We ran PBEsol+U+SOC on MgMn₂F₆ in R3̄, No. 148 and found that its net magnetic moment is 1.1 μB per atom.

We ran r2SCAN on Ti2FeRh2CuAl2 in P-4m2 and found that its net magnetic moment is 0.0 μB per atom.

We ran r2SCAN on LuGaO₃ in P6₃cm, No. 185 and found that its net magnetic moment is 0.0 μB per atom.

When the (110) surface of MnCoCdSi in P4mm (5.8 Å film) is calculated with r2SCAN+rVV10, the net magnetic moment is 1.1 μB per atom.

We ran r2SCAN+U+rVV10 on MnW₂Cl₁₀ in C2/c, No. 15 and found that its net magnetic moment is 0.0 μB per atom.

When Y3Rh2Cu in P-3m1 is calculated with r2SCAN, the net magnetic moment is 0.0 μB per atom.

We ran r2SCAN+rVV10 on Ti₂ZnN in Cmcm, No. 63 and found that its net magnetic moment is 0.0 μB per atom.

When Ti₃O₅F in P1̄, No. 2 is calculated with r2SCAN+U, the net magnetic moment is 0.1 μB per atom.

When Ca₂N₂At in C2/c, No. 15 is calculated with r2SCAN, the net magnetic moment is 0.0 μB per atom.

We ran r2SCAN on Nb₃InBi in P4/nmm, No. 129 and found that its net magnetic moment is 0.0 μB per atom.

When Rb₃AgNp₂S₆ in C2/m, No. 12 is calculated with r2SCAN+rVV10, the net magnetic moment is 0.0 μB per atom.

When Co₉ZnGa₂ in P4/mmm, No. 123 (under 12 GPa pressure) is calculated with PBEsol+SOC, the net magnetic moment is 1.0 μB per atom.

When ScTi₃N₄ in Cmmm, No. 65 is calculated with r2SCAN, the net magnetic moment is 0.0 μB per atom.

We ran r2SCAN+U on Tl3FeF6 in P21/c and found that its net magnetic moment is 0.0 μB per atom.

When Fe12NiGe3 in Pm-3m is calculated with r2SCAN, the net magnetic moment is 2.0 μB per atom.

When CuGa₃O₅ in P2₁, No. 4 is calculated with r2SCAN, the net magnetic moment is 0.0 μB per atom.

We ran r2SCAN on SrMn2Ge2 in I4/mmm and found that its net magnetic moment is 0.0 μB per atom.

When MgBe₇Te₈ in F4̄3m, No. 216 is calculated with r2SCAN+rVV10, the net magnetic moment is 0.0 μB per atom.

When Co₄PdAl₅ in P4/mmm, No. 123 is calculated with r2SCAN, the net magnetic moment is 0.0 μB per atom.

We ran PBE0 on Cr₅Ge₃ in I4/mcm, No. 140 (remark: in its own antiferromagnetic order) and found that its net magnetic moment is 0.0 μB per atom.

We ran r2SCAN on Sr₂PuRuO₆ in P2₁/c, No. 14 and found that its net magnetic moment is 0.2 μB per atom.

We ran r2SCAN+U on CuCoInO₄ in P4₁22, No. 91 and found that its net magnetic moment is 0.0 μB per atom.

When K₃Bi₂PuTe₆ in C2/m, No. 12 is calculated with r2SCAN+rVV10, the net magnetic moment is 0.0 μB per atom.

When In₂SiS₃ in P1̄, No. 2 is calculated with r2SCAN+rVV10, the net magnetic moment is 0.0 μB per atom.

We ran PBE0 on CdMnSe₂ in Cm, No. 8 (under biaxial strain of +1.6% in the (001) plane, other dimensions fixed) and found that its net magnetic moment is 0.0 μB per atom.

We ran r2SCAN on CoNi₂Ga₂Ge in Amm2, No. 38 and found that its net magnetic moment is 0.0 μB per atom.

We ran r2SCAN on La₅Pd₂In in I4/mcm, No. 140 and found that its net magnetic moment is 0.1 μB per atom.

We ran PBEsol on SnB2VO6 in R-3 (-1.6% uniaxial strain along [0001]) and found that its net magnetic moment is 0.1 μB per atom.

We ran r2SCAN on PbCuP₂O₇ in P2₁/c, No. 14 and found that its net magnetic moment is 0.0 μB per atom.

We ran r2SCAN on LaGaTeO₆ in P3̄1c, No. 163 and found that its net magnetic moment is 0.0 μB per atom.

When Na₂CoFeF₈ in Cmmm, No. 65 is calculated with r2SCAN+U, the net magnetic moment is 0.1 μB per atom.

When BiAsTeSe2 in R3m is calculated with r2SCAN+rVV10, the net magnetic moment is 0.0 μB per atom.